First-principles data

Formula  Symmetry  Method  Remark  Result
Al3GaIn4P8  P3m1, trigonal  MACE-MPA-0 (machine-learned potential)  -  volume of the unit cell (16 atoms) 377.3 Å³
BiGaS3  Pm, monoclinic  r2SCAN+rVV10  -  volume of the unit cell (10 atoms) 236.9 Å³; volume per atom 23.69 Å³
Ti2RuFeO6  R3  RPBE  -  volume of the unit cell (hexagonal axes) 324.3 Å³; number of formula units Z 3
La2Th2TiN5  Immm  r²SCAN  -  volume of the unit cell (20 atoms) 330.2 Å³; volume per atom 16.51 Å³
half-Heusler ScAuSn  F-43m  r²SCAN  -  volume of the unit cell 270.1 Å³; number of formula units Z 4
ZrTi3C4  Pm-3m  PBEsol  -  volume of the unit cell (8 atoms) 85.54 Å³
Al8GaSi  P1, triclinic  PET-OMAD-S (machine-learned potential)  doubtful  volume of the unit cell 159.8 Å³; number of formula units Z 1
AlIn3N4  Pm-3m, cubic  r2SCAN+D3(BJ)  -  volume of the unit cell 93.14 Å³; number of formula units Z 1
Ca4Co4Si3  C2/c, monoclinic  PBE  -  volume of the unit cell (Z = 4) 788.5 Å³; volume per atom 17.92 Å³
BaGe2Pd  Cmcm, orthorhombic  r²SCAN  -  volume of the unit cell (Z = 4) 377.0 Å³; volume per atom 23.56 Å³
ordered Hf0.5Ti0.5O2  Pc, monoclinic  PBEsol  -  volume of the unit cell 126.4 Å³; number of atoms in the cell 12
La3Pd4Ge4  Immm  r²SCAN  -  volume of the unit cell 470.6 Å³; number of formula units Z 2
AsISe  P21/c, monoclinic  vdW-DF3-opt2  it relaxed far from the starting structure  volume of the unit cell (Z = 4) 343.8 Å³; volume per atom 28.65 Å³
Cu3Ni  I4/mmm, tetragonal  PBEsol  -  volume of the unit cell 176.3 Å³; number of formula units Z 4; volume per atom 11.02 Å³
RhRu2O6  P21/c  r²SCAN  -  volume of the unit cell 187.9 Å³; number of formula units Z 2; volume per atom 10.44 Å³
Al2NiTi  P4/mmm, tetragonal  r²SCAN  -  volume of the unit cell (Z = 1) 55.28 Å³
TiTa2Ir  P42/mmc  r²SCAN  -  volume of the unit cell (Z = 2) 132.5 Å³
NiFe  Pm-3m  LAK  -  volume of the unit cell 24.23 Å³; number of atoms in the cell 2; volume per atom 12.12 Å³
Al6MoW2  C222, orthorhombic  OFR2  -  volume of the unit cell 271.1 Å³; number of formula units Z 2
Ti5Zn  P-6m2, hexagonal  r2SCAN+SOC  -  volume of the unit cell 101.7 Å³; number of formula units Z 1
Hf2Se2TaTe6Zr  P1, triclinic  rVV10  -  volume of the unit cell 351.0 Å³; number of formula units Z 1
Be3Ga  P-6m2, hexagonal  PET-OMAD-S (machine-learned potential)  doubtful: it relaxed to a cell whose proportions differ from the given one's by over 8%  volume of the unit cell (4 atoms) 42.45 Å³
spinel CdS4Y2  -  r2SCANh  -  volume of the unit cell (Z = 8) 1421 Å³
ordered Hf0.8Zr0.2N  R-3m, rhombohedral  PBEsol  -  volume of the unit cell (hexagonal axes, 30 atoms) 342.6 Å³; volume per atom 11.42 Å³